First-principles data

Mg_i migration in orthorhombic N2OSi2 (Cmc2_1) (doubly positive) was studied in DFT-r2SCAN, where its [0 0 1] migration barrier equals 0.62 eV.